Calculated properties

formula; symmetry; method; result
Mg8Pt2Ge; #71; r2SCAN meta-GGA; resistivity times mean free path along worst axis 18.9 ×10⁻¹⁶ Ω m²
HfMnGe; P-62m; r2SCAN meta-GGA; "resistivity times mean free path along worst axis 48.7 ×10⁻¹⁶ Ω m²; spin polarisation of current -14 %"
VGa2Al8; #12; r2SCAN meta-GGA; resistivity times mean free path along worst axis 20.5 ×10⁻¹⁶ Ω m²
CaMgAu4Sn2; #166; r2SCAN meta-GGA; resistivity times mean free path along worst axis 19.8 ×10⁻¹⁶ Ω m²
MnFe2SnN; #123; r2SCAN meta-GGA; "resistivity times mean free path along worst axis 19.1 ×10⁻¹⁶ Ω m²; spin polarisation of current 20 %"
Pd3AuSn6; #166; r2SCAN meta-GGA; resistivity times mean free path along worst axis 23.0 ×10⁻¹⁶ Ω m²
MoPt6Zn; #123; r2SCAN meta-GGA; resistivity times mean free path along worst axis 36.2 ×10⁻¹⁶ Ω m²
Y6Rh2In; #71; r2SCAN meta-GGA; resistivity times mean free path along worst axis 61.2 ×10⁻¹⁶ Ω m²
La4AgCu6S10; #2; r2SCAN meta-GGA; resistivity times mean free path along worst axis 89.1 ×10⁻¹⁶ Ω m²
Mg6ZnIn2; P-62m; r2SCAN meta-GGA; resistivity times mean free path along worst axis 15.4 ×10⁻¹⁶ Ω m²
Y2Fe3; #64; r2SCAN meta-GGA; resistivity times mean free path along worst axis 86.9 ×10⁻¹⁶ Ω m²
AmAgZnP2; #156; r2SCAN meta-GGA; "resistivity times mean free path along worst axis 25.1 ×10⁻¹⁶ Ω m²; spin polarisation of current 86 %"
Au2AgGa; #123; r2SCAN meta-GGA; resistivity times mean free path along worst axis 11.0 ×10⁻¹⁶ Ω m²
Co3InSn5; #12; r2SCAN meta-GGA; "resistivity times mean free path along worst axis 44.9 ×10⁻¹⁶ Ω m²; spin polarisation of current 90 %"
Rh2AgSi; #123; r2SCAN meta-GGA; resistivity times mean free path along worst axis 16.3 ×10⁻¹⁶ Ω m²
LaPt5Si3; #63; r2SCAN meta-GGA; resistivity times mean free path along worst axis 34.2 ×10⁻¹⁶ Ω m²
InTiTe2; #164; r²SCAN+rVV10; "resistivity times mean free path along worst axis 38.1 ×10⁻¹⁶ Ω m²; spin polarisation of current -24 %"
Ti2Co3Ge; P63/mmc; r2SCAN meta-GGA; "resistivity times mean free path along worst axis 16.8 ×10⁻¹⁶ Ω m²; spin polarisation of current 0.0 %"
Fe6Pd12Cu; #148; r2SCAN meta-GGA; "resistivity times mean free path along worst axis 14.0 ×10⁻¹⁶ Ω m²; spin polarisation of current 83 %"
Au3In2Ge; #36; r2SCAN meta-GGA; resistivity times mean free path along worst axis 14.9 ×10⁻¹⁶ Ω m²
FeRh5In4; #123; r2SCAN meta-GGA; resistivity times mean free path along worst axis 35.4 ×10⁻¹⁶ Ω m²
La2Zn3AlGe4; #115; r2SCAN meta-GGA; resistivity times mean free path along worst axis 88.2 ×10⁻¹⁶ Ω m²
VCo5Al4; #123; r2SCAN meta-GGA; resistivity times mean free path along worst axis 33.8 ×10⁻¹⁶ Ω m²
VW6Mo; #65; r2SCAN meta-GGA; resistivity times mean free path along worst axis 9.99 ×10⁻¹⁶ Ω m²